crystal  symmetry  functional  result
Sr₂Pd₂Ag₃  C2/m  r2SCAN meta-GGA  modulus of the palladium nuclear quadrupole coupling e²Qq/h 165 MHz; highest pure quadrupole resonance frequency of palladium 45.3 MHz
PaNiAs  P-6m2  r2SCAN meta-GGA  modulus of the arsenic nuclear quadrupole coupling e²Qq/h 24.5 MHz; highest pure quadrupole resonance frequency of arsenic 12.3 MHz
Li3Cr2TiSe6  C2/m  r2SCAN meta-GGA  modulus of the titanium nuclear quadrupole coupling e²Qq/h 39.7 MHz; highest pure quadrupole resonance frequency of titanium 8.50 MHz
Cu(C₃H₄O₃N)₂·2H₂O  P1̄  r2SCAN+rVV10  modulus of the copper nuclear quadrupole coupling e²Qq/h 84.6 MHz; highest pure quadrupole resonance frequency of copper 42.9 MHz
Mg₂Rh₄Zn₂B  I4/mmm  r2SCAN meta-GGA  modulus of the boron nuclear quadrupole coupling e²Qq/h 1.70 MHz; highest pure quadrupole resonance frequency of boron 0.849 MHz
Na₃Li₂TcO₆  C2/m  r2SCAN meta-GGA  modulus of the technetium nuclear quadrupole coupling e²Qq/h 6.50 MHz; highest pure quadrupole resonance frequency of technetium 1.04 MHz
Rb₃K₃Se₄S₂  P6̄2m  r2SCAN+rVV10  modulus of the potassium nuclear quadrupole coupling e²Qq/h 0.163 MHz; highest pure quadrupole resonance frequency of potassium 0.087 MHz; Vzz at the Se nucleus 62.0 ×10²¹ V/m²; η of the EFG at Se 0.00; Vzz at the S nucleus 28.5 ×10²¹ V/m²; η of the EFG at S 0.00
CuMg2F6  Cmce  r2SCAN+U  modulus of the magnesium nuclear quadrupole coupling e²Qq/h 7.72 MHz; highest pure quadrupole resonance frequency of magnesium 2.25 MHz
CuPdSbS₃  P2₁2₁2₁  r2SCAN meta-GGA  modulus of the antimony nuclear quadrupole coupling e²Qq/h 312 MHz; highest pure quadrupole resonance frequency of antimony 91.6 MHz
LiAcNH  P4/nmm  r2SCAN meta-GGA  modulus of the hydrogen nuclear quadrupole coupling e²Qq/h 0.0062 MHz; highest pure quadrupole resonance frequency of hydrogen 0.0046 MHz
Ni₅InGa₂  I4/mmm  r2SCAN meta-GGA  modulus of the gallium nuclear quadrupole coupling e²Qq/h 9.73 MHz; highest pure quadrupole resonance frequency of gallium 4.86 MHz
BaPt2Ga  R-3m  r2SCAN meta-GGA  modulus of the gallium nuclear quadrupole coupling e²Qq/h 41.9 MHz; highest pure quadrupole resonance frequency of gallium 21.0 MHz
Mg3Rh3CuZn2  P-62m  r2SCAN meta-GGA  modulus of the zinc nuclear quadrupole coupling e²Qq/h 5.02 MHz; highest pure quadrupole resonance frequency of zinc 1.51 MHz
HfV2F8  C2/m  r2SCAN+U  modulus of the vanadium nuclear quadrupole coupling e²Qq/h 2.58 MHz; highest pure quadrupole resonance frequency of vanadium 0.546 MHz
Hf2ZrB6  P6/mmm  r2SCAN meta-GGA  modulus of the zirconium nuclear quadrupole coupling e²Qq/h 18.4 MHz; highest pure quadrupole resonance frequency of zirconium 5.51 MHz; Vzz at the B nucleus -0.08 ×10²¹ V/m²; η of the EFG at B 0.80; modulus of the boron nuclear quadrupole coupling e²Qq/h 0.083 MHz; highest pure quadrupole resonance frequency of boron 0.046 MHz
Sr₂Eu₂P₂O  I4/mmm  r2SCAN+rVV10  modulus of the europium nuclear quadrupole coupling e²Qq/h 610 MHz; highest pure quadrupole resonance frequency of europium 183 MHz; Vzz at the P nucleus -2.43 ×10²¹ V/m²; η of the EFG at P 0.00; Vzz at the O nucleus 4.24 ×10²¹ V/m²; η of the EFG at O 0.00